1. Ba3CaPdO6 (R-3c): r²SCAN electrons per atom (filled shells, Ba 5p) 5.9, band centre from the valence band top (filled shells, Ba 5p) -10.93 eV, electrons per atom (filled shells, Pd 4d) 8.0, band centre from the valence band top (filled shells, Pd 4d) -3.48 eV, electrons per atom (filled shells, O 2p) 5.2, band centre from the valence band top (filled shells, O 2p) -1.75 eV
2. WPd5Pt6 (Immm): r²SCAN electrons per atom (filled shells, W 5d) 4.6, band centre from the Fermi level (filled shells, W 5d) -3.86 eV, electrons per atom (filled shells, Pd 4d) 9.2, band centre from the Fermi level (filled shells, Pd 4d) -2.86 eV, electrons per atom (filled shells, Pt 5d) 8.9, band centre from the Fermi level (filled shells, Pt 5d) -3.43 eV
3. FeB-type LaCu: r²SCAN electrons per atom (filled shells, La 5d) 2.4, band centre from the Fermi level (filled shells, La 5d) -1.62 eV, electrons per atom (filled shells, La 4f) 0.1, band centre from the Fermi level (filled shells, La 4f) -1.56 eV, electrons per atom (filled shells, Cu 3d) 9.7, band centre from the Fermi level (filled shells, Cu 3d) -3.21 eV
4. RbCdBr3 (rubidium cadmium bromide) (Pnma): r²SCAN+rVV10 electrons per atom (filled shells, Rb 4p) 6.0, band centre from the valence band top (filled shells, Rb 4p) -9.03 eV, electrons per atom (filled shells, Cd 4d) 10, band centre from the valence band top (filled shells, Cd 4d) -7.00 eV, electrons per atom (filled shells, Br 4p) 5.7, band centre from the valence band top (filled shells, Br 4p) -1.19 eV
5. C14H14Cl2N4Zn (P21): r²SCAN+rVV10 electrons per atom (filled shells, H 1s) 0.7, band centre from the valence band top (filled shells, H 1s) -5.54 eV, electrons per atom (filled shells, Cl 3p) 5.7, band centre from the valence band top (filled shells, Cl 3p) -1.08 eV
6. Cu2ZnSi (R-3m): r²SCAN electrons per atom (filled shells, Cu 3d) 9.7, band centre from the Fermi level (filled shells, Cu 3d) -3.82 eV, electrons per atom (filled shells, Zn 3d) 10, band centre from the Fermi level (filled shells, Zn 3d) -7.96 eV, electrons per atom (filled shells, Si 3p) 3.0, band centre from the Fermi level (filled shells, Si 3p) -5.29 eV
7. Ba5PdI4 (C2/m): r²SCAN+rVV10 electrons per atom (filled shells, Ba 5p) 6.0, band centre from the Fermi level (filled shells, Ba 5p) -14.91 eV, electrons per atom (filled shells, Pd 4d) 9.7, band centre from the Fermi level (filled shells, Pd 4d) -2.91 eV, electrons per atom (filled shells, I 5p) 5.7, band centre from the Fermi level (filled shells, I 5p) -5.42 eV
8. CaMgAg4Al2 (R-3m): r²SCAN electrons per atom (filled shells, Ag 4d) 9.8, band centre from the Fermi level (filled shells, Ag 4d) -5.54 eV, electrons per atom (filled shells, Al 3p) 3.0, band centre from the Fermi level (filled shells, Al 3p) -2.76 eV
9. VCo6Zn5 (Cmmm): r²SCAN electrons per atom (filled shells, V 3d) 4.0, band centre from the Fermi level (filled shells, V 3d) -2.25 eV, electrons per atom (filled shells, Co 3d) 8.0, band centre from the Fermi level (filled shells, Co 3d) -1.90 eV, electrons per atom (filled shells, Zn 3d) 10, band centre from the Fermi level (filled shells, Zn 3d) -7.24 eV
10. C3H7N3O3S (P21/c): r²SCAN+rVV10 electrons per atom (filled shells, C 2p) 2.8, band centre from the valence band top (filled shells, C 2p) -4.62 eV, electrons per atom (filled shells, H 1s) 0.6, band centre from the valence band top (filled shells, H 1s) -6.05 eV, electrons per atom (filled shells, O 2p) 4.9, band centre from the valence band top (filled shells, O 2p) -2.18 eV
11. AgAuBi (F-43m): r²SCAN electrons per atom (filled shells, Ag 4d) 9.9, band centre from the Fermi level (filled shells, Ag 4d) -4.41 eV, electrons per atom (filled shells, Au 5d) 9.7, band centre from the Fermi level (filled shells, Au 5d) -4.88 eV, electrons per atom (filled shells, Bi 6s) 1.9, band centre from the Fermi level (filled shells, Bi 6s) -11.14 eV
12. Ti4GeSbN2 (P-6m2): r²SCAN electrons per atom (filled shells, Ti 3d) 2.8, band centre from the Fermi level (filled shells, Ti 3d) -2.64 eV, electrons per atom (filled shells, Ge 4s) 1.5, band centre from the Fermi level (filled shells, Ge 4s) -8.78 eV, electrons per atom (filled shells, Ge 4p) 2.9, band centre from the Fermi level (filled shells, Ge 4p) -3.10 eV
13. Ti2Rh5Ir (Pbam): r²SCAN electrons per atom (filled shells, Ti 3d) 2.8, band centre from the Fermi level (filled shells, Ti 3d) -2.41 eV, electrons per atom (filled shells, Rh 4d) 8.2, band centre from the Fermi level (filled shells, Rh 4d) -2.85 eV, electrons per atom (filled shells, Ir 5d) 7.9, band centre from the Fermi level (filled shells, Ir 5d) -3.20 eV
14. Hf12Al3Sn (P4/mmm): r²SCAN electrons per atom (filled shells, Sn 5p) 3.0, band centre from the Fermi level (filled shells, Sn 5p) -3.28 eV
15. La3CoAl3Sn2 (P-62m): r²SCAN electrons per atom (filled shells, La 5d) 2.3, band centre from the Fermi level (filled shells, La 5d) -2.08 eV, electrons per atom (filled shells, La 4f) 0.2, band centre from the Fermi level (filled shells, La 4f) -1.46 eV, electrons per atom (filled shells, Co 3d) 7.8, band centre from the Fermi level (filled shells, Co 3d) -1.79 eV
16. Y2AgAl3 (Fmmm): r²SCAN electrons per atom (filled shells, Y 4d) 2.2, band centre from the Fermi level (filled shells, Y 4d) -1.98 eV, electrons per atom (filled shells, Ag 4d) 9.7, band centre from the Fermi level (filled shells, Ag 4d) -5.36 eV, electrons per atom (filled shells, Al 3p) 2.4, band centre from the Fermi level (filled shells, Al 3p) -2.41 eV
17. C11H14ClNO3S (P-1): r²SCAN+rVV10 electrons per atom (filled shells, C 2p) 2.9, band centre from the valence band top (filled shells, C 2p) -4.20 eV, electrons per atom (filled shells, H 1s) 0.7, band centre from the valence band top (filled shells, H 1s) -5.17 eV, electrons per atom (filled shells, O 2p) 4.7, band centre from the valence band top (filled shells, O 2p) -3.11 eV
18. La2RhAuZn (P21/m): r²SCAN electrons per atom (filled shells, Au 5d) 9.6, band centre from the Fermi level (filled shells, Au 5d) -4.92 eV, electrons per atom (filled shells, Zn 3d) 10, band centre from the Fermi level (filled shells, Zn 3d) -7.33 eV
19. CaMgAu (P-62m): r²SCAN electrons per atom (filled shells, Au 5d) 9.8, band centre from the Fermi level (filled shells, Au 5d) -4.99 eV
20. Li2PbThTe4 (P2/m): r²SCAN+rVV10 electrons per atom (filled shells, Pb 6s) 2.0, band centre from the valence band top (filled shells, Pb 6s) -7.22 eV, electrons per atom (filled shells, Pb 6p) 1.8, electrons per atom (filled shells, Th 6d) 2.4, electrons per atom (filled shells, Th 5f) 0.6, band centre from the valence band top (filled shells, Th 5f) -1.38 eV
21. LaGaSe3 (C2/m): r²SCAN+rVV10 electrons per atom (filled shells, Se 4p) 4.6, band centre from the valence band top (filled shells, Se 4p) -2.22 eV
22. CsRb2AsCl6 (P21/c): r²SCAN+rVV10 electrons per atom (filled shells, Cs 5p) 6.0, band centre from the valence band top (filled shells, Cs 5p) -6.93 eV, electrons per atom (filled shells, Rb 4p) 6.0, band centre from the valence band top (filled shells, Rb 4p) -9.25 eV, electrons per atom (filled shells, As 4s) 2.0, band centre from the valence band top (filled shells, As 4s) -8.85 eV
23. YNi2Al2 (I4/mmm): r²SCAN electrons per atom (filled shells, Y 4d) 2.1, band centre from the Fermi level (filled shells, Y 4d) -2.41 eV, electrons per atom (filled shells, Ni 3d) 8.9, band centre from the Fermi level (filled shells, Ni 3d) -2.11 eV, electrons per atom (filled shells, Al 3p) 2.3, band centre from the Fermi level (filled shells, Al 3p) -3.35 eV
24. LaYPS (R3m): r²SCAN electrons per atom (filled shells, La 5d) 2.1, electrons per atom (filled shells, La 4f) 0.2, band centre from the Fermi level (filled shells, La 4f) -2.56 eV, electrons per atom (filled shells, Y 4d) 1.9, electrons per atom (filled shells, P 3p) 3.9, band centre from the Fermi level (filled shells, P 3p) -2.93 eV